DFT results

* ScInS₂ (R3m): r2SCAN max. EO coefficient r_ij 25.0 pm/V, (n³r)_max 856 pm/V, maximum electro-optic figure of merit n³r/ε (ε along the field) 6.83 pm/V
* Ag₃VTe₄ (P4̄3m): r2SCAN and r2SCAN+rVV10 max. EO coefficient r_ij 0.42 pm/V, (n³r)_max 9.82 pm/V, maximum electro-optic figure of merit n³r/ε (ε along the field) 1.06 pm/V, index of refraction 2.868
* zinc chloroborate (R3c): r2SCAN max. EO coefficient r_ij 0.84 pm/V, (n³r)_max 4.36 pm/V, maximum electro-optic figure of merit n³r/ε (ε along the field) 0.64 pm/V
* InAlSeS₂ (Cmc2₁): r2SCAN and r2SCAN+rVV10 max. EO coefficient r_ij 2.40 pm/V, (n³r)_max 28.5 pm/V, maximum electro-optic figure of merit n³r/ε (ε along the field) 2.35 pm/V
* Rb₃V₅O₁₄ (P31m): r2SCAN max. EO coefficient r_ij 16.0 pm/V, (n³r)_max 117 pm/V, maximum electro-optic figure of merit n³r/ε (ε along the field) 8.45 pm/V
* lithium indium diphosphate (P2₁): r2SCAN max. EO coefficient r_ij 0.54 pm/V, (n³r)_max 2.27 pm/V, maximum electro-optic figure of merit n³r/ε (ε along the field) 0.36 pm/V
* Ge₂B₂O₅ (P1): r2SCAN max. EO coefficient r_ij 2.28 pm/V, (n³r)_max 15.9 pm/V, maximum electro-optic figure of merit n³r/ε (ε along the field) 1.36 pm/V